Simulation summary

We ran DFT-r2SCAN on LiYCuAl (space group F-43m) and found that its average volume per atom is 17.1 Å3/atom.